DFT results

r2SCAN+rVV10 run on NiRh2Se4 (C2/m) finished: ħω_p,a = 1.81 eV, ωp,b = 1.55 eV, ωp,c = 1.74 eV, ħω_p (largest principal component) = 1.84 eV
r2SCAN+U run on TiV2O6 (Cm) finished: shear modulus μ = 79.2 GPa, elastic modulus = 202 GPa, Poisson's coefficient ν = 0.28, density ρ = 4.15 g/cm³, inverse volume compressibility = 138 GPa, elastic anisotropy index Aᵁ = 0.83
Boltzmann equation in the hybrid HSE06 run on LuAP (Pnma) finished: fraction of the lattice thermal conductivity due to wave-like tunneling at 300 K with the HSE06 hybrid functional = 5.00 %, κph anisotropy ratio (max/min, 300 K, HSE06-BTE) = 1.13, κL along the lowest-κ direction at 300 K (HSE06, BTE) = 9.79 W/(m·K), mean relative phonon linewidth at 300 K (HSE06) = 1.5 %, orientationally averaged κph at T = 300 K from the BTE with HSE06 force constants = 10.61 W/(m·K); vs experiment: thermal conductivity 11 W/(m K) (perovskite, single crystal, undoped, approximate literature average)
r2SCAN+rVV10 with HSE06 band edges run on InP(110)/Ba3Nb2O8(01-12) finished: VBO (InP − Ba3Nb2O8) = 2.96 eV, CBO (InP − Ba3Nb2O8) = -1.85 eV
r²SCAN run on Y3Mg3CuZnAl (P-6) finished: small-sphere absorption in water over the 400–700 nm range = 24 μm²/μm³, small-sphere absorption in water over the 700–1350 nm range = 5.1 μm²/μm³
r²SCAN run on Y2FeRhAl4 (Amm2) finished: magnetization M = 0.0 μ_B/atom
r2SCAN+rVV10 run on LiTlCdSe3 (Cm) finished: energy offset between the first and second valence bands = 0.00 eV
r2SCAN+U run on RbFe3(SeO4)2(OH)6 (R-3m) finished: F_vib including zero-point energy at 50 K = 125 meV atom⁻¹, F_vib including zero-point energy at 100 K = 124 meV atom⁻¹, F_vib including zero-point energy at 200 K = 116 meV atom⁻¹, F_vib including zero-point energy at 298 K = 102 meV atom⁻¹, F_vib including zero-point energy at 600 K = 28 meV atom⁻¹, F_vib including zero-point energy at 1000 K = -119 meV atom⁻¹
r²SCAN run on HfRhSi2 (Cmcm) finished: free-carrier plasma frequency = 4.16 eV, rms Fermi velocity ⟨v_F²⟩^(1/2) = 4.81 ×10⁵ m/s, resistivity–mean free path product (ρλ) = 14.6 ×10⁻¹⁶ Ω m², minimum plasma energy ħω_p = 2.84 eV, ħω_p (max) = 5.05 eV, ρ0λ along the best axis = 10.6 ×10⁻¹⁶ Ω m²
r2SCAN+rVV10 run on PuCl4F (I4/m) finished: shortest Pu–F distance = 2.22 Å, shortest Pu–Cl distance = 2.46 Å
r2SCAN shifted to the HSE06 gap run on SrVSbO6 (P-31c) finished: refractive index extrapolated to infinite wavelength = 2.09, high-frequency relative permittivity = 4.39, index of refraction at 589 nm = 2.20, long-wavelength birefringence = 0.134, double refraction for 589 nm light = 0.157, reciprocal dispersive power = 13
r²SCAN run on HfZnGa (P63/mmc) finished: real part of the dielectric constant at a wavelength of 633 nm = 4.7, imaginary relative permittivity (2nk) at 633 nm = 20
r²SCAN run on Ag5BiS5 (C2/m) finished: Ag 4d projected DOS at the Fermi level (states/eV per Ag atom) = 0.20, Bi 6s projected DOS at the Fermi level (states/eV per Bi atom) = 0.084, Bi 6p projected DOS at the Fermi level (states/eV per Bi atom) = 0.070, S 3p projected DOS at the Fermi level (states/eV per S atom) = 0.54
r2SCAN+rVV10 run on BaCeCuSe3 (Cmcm) finished: Ba 5p orbital occupancy per atom = 6.0, normalized first moment of the occupied Ba 5p projected density of states about the VBM = -13.86 eV, Ce 5d orbital occupancy per atom = 1.9, Ce 4f orbital occupancy per atom = 1.3, normalized first moment of the occupied Ce 4f projected density of states about the VBM = -0.24 eV, Cu 3d orbital occupancy per atom = 9.8
r²SCAN run on Hf3Ni2Pd2As4 (Pm) finished: C11 = 197 GPa, C12 = 104 GPa, C13 = 94.2 GPa, C22 = 218 GPa, C23 = 113 GPa, C33 = 250 GPa
r²SCAN run on ZnIn (Pm-3m) (remark: elastically unstable) finished: density ρ = 7.23 g/cm³
a learned potential, on a structure that the potential relaxed and DFT didn't run on La6Y3BiP6S2 (R-3) finished: MLIP-relaxed volume (no DFT relaxation) = 25.84 Å³/atom, E_f (MLIP energy and geometry, not DFT-relaxed) = -1.868 eV/atom, energy relative to competing phases from a machine-learning potential, on a geometry optimized with the potential but not with DFT = 45 meV atom⁻¹
r2SCAN+rVV10 with HSE06 band edges run on CuNbO3(021)/Ca2Si(001) finished: VBO (CuNbO3 − Ca2Si) = -1.64 eV, CBO (CuNbO3 − Ca2Si) = -0.0801 eV
r2SCAN+rVV10 run on hannayite ((NH4)2Mg3(HPO4)4·8H2O) finished: bulk modulus divided by modulus of rigidity = 2.17, longitudinal acoustic velocity = 6.30 km/s, vt = 3.37 km/s, average sound speed v_avg = 3.76 km/s, T_Debye = 554 K, κ_min = 1.8 W/(m·K)
r²SCAN run on ScMg5In6 (Immm) finished: Sc-site Vzz = -0.46 ×10²¹ V/m², Sc-site field-gradient asymmetry parameter = 0.33, magnitude of CQ(Sc) = 2.47 MHz, highest-frequency Sc NQR line = 0.523 MHz
r2SCAN+rVV10 run on MnMoSe4 (P-6m2) finished: F_vib including zero-point energy at 50 K = 35 meV atom⁻¹, F_vib including zero-point energy at 100 K = 31 meV atom⁻¹, F_vib including zero-point energy at 200 K = 14 meV atom⁻¹, F_vib including zero-point energy at 298 K = -13 meV atom⁻¹, F_vib including zero-point energy at 600 K = -139 meV atom⁻¹, F_vib including zero-point energy at 1000 K = -365 meV atom⁻¹
r²SCAN run on Hf7N8 (P-1) finished: ΔHf = -1.9 eV/atom
r2SCAN+rVV10 run on Ba3Bi2Se6 (C2/m), (010) surface, ending in Ba3Bi2Se6 over Ba3Bi2Se6 finished: surface relaxation Δz of the outer Bi atoms (relative to the slab center, outward positive) = -0.40 Å
PET-OMat-S (machine-learned potential) run on Ti3Mg5 (Pmmm) (remark: without LO-TO splitting) finished: ω_max(Γ) = 297 cm⁻¹
r2SCAN+rVV10 run on C15H12F3N3 (P-1) finished: convex hull distance ΔE_hull = 312 meV atom⁻¹, cohesive energy = 5.08 eV/atom, density ρ = 1.57 g/cm³
LDA run on CaAgO2 (C2/m) finished: ΔHf = -1.9 eV/atom
r²SCAN run on Hf4RhZn (P4/mmm), under biaxial strain of +3% in the (001) plane finished: length of lattice vector a = 3.348 Å, c lattice constant = 10.46 Å, density ρ = 12.49 g/cm³, average nearest-neighbour interatomic distance = 2.879 Å, shortest Hf nearest-neighbour distance = 2.853 Å, maximum distance from Hf to its first-shell neighbors = 3.546 Å
r2SCAN+U run on CuNiPdO4 (Imma) finished: highest spin moment in any atom-centred sphere = 1.62 μ_B, ΔE (lowest non-altermagnetic order minus lowest altermagnetic order) = -19 meV per magnetic atom
SCAN+rVV10 run on LiBeP (R-3m) (remark: doubtful: the cell isn't fully relaxed) finished: CBM effective mass = 0.32 m_e
r2SCAN+rVV10 run on Pt(111) on LaAlO3(10−14) (rhombohedral perovskite structure) (remark: this method failed a lab check: a work of adhesion's change between two substrates) finished: ideal work of separation = 1.36 J/m2, min(W_sep, 2γ_metal) = 1.36 J/m2, equilibrium wetting angle θeq = 111 °
r2SCAN+rVV10 with HSE06 band edges run on PbTi3O7(001)/Ag2MoO4(111) finished: VBO (PbTi3O7 − Ag2MoO4) = -0.147 eV, CBO (PbTi3O7 − Ag2MoO4) = -0.357 eV
r2SCAN+U run on BiCrO4 (Fddd) finished: free-carrier plasma frequency = 0.39 eV, rms Fermi velocity ⟨v_F²⟩^(1/2) = 1.05 ×10⁵ m/s, resistivity–mean free path product (ρλ) = 380 ×10⁻¹⁶ Ω m², minimum plasma energy ħω_p = 0.24 eV, ħω_p (max) = 0.53 eV, ρ0λ along the best axis = 226 ×10⁻¹⁶ Ω m²